First-principles data

Crystal; Symmetry; Case; Method; Result
Ba2O4Ta; No. 139; +0.8% axial strain in the [001] direction; HSE12s; "density of states within about 0.2 eV of the Fermi level 0.253 states/eV per atom; energy relative to the unstrained cell 0.523 meV/atom; uniaxial stress, positive in tension 1.414 GPa"
CaFe2Si2; I4/mmm; -1% uniaxial strain along [100]; HSE06; "density of states within about 0.2 eV of the Fermi level 0.399 states/eV per atom; spin polarisation near the Fermi level -14.94 %; largest spin moment on one atom 3.021 μB"
CGe6Sn; No. 156; -; r2SCAN; density of states within about 0.2 eV of the Fermi level 0.158 states/eV per atom
Ta2Te3; No. 12; under biaxial strain of +1% in the (001) plane, other dimensions fixed; rev-vdW-DF2; "density of states within about 0.2 eV of the Fermi level 0.445 states/eV per atom; energy relative to the unstrained cell 1.294 meV/atom; mean in-plane stress, positive in tension 0.841 GPa"
VRh2Pt; Ama2; -; vdW-DF-cx; density of states within about 0.2 eV of the Fermi level 0.775 states/eV per atom
Pd5Ni2Sb; I4/mmm; -; r2SCAN; "density of states within about 0.2 eV of the Fermi level 0.874 states/eV per atom; spin polarisation near the Fermi level -50.59 %; largest spin moment on one atom 0.932 μB"
CoIr3Ti2; No. 166; -; LDA; density of states within about 0.2 eV of the Fermi level 1.295 states/eV per atom
Ag3Ti; No. 139; -; TM; "density of states within about 0.2 eV of the Fermi level 0.669 states/eV per atom; mean Fermi velocity 3.178 10⁵ m/s; spin polarisation near the Fermi level 20.05 %; largest spin moment on one atom 0.512 μB"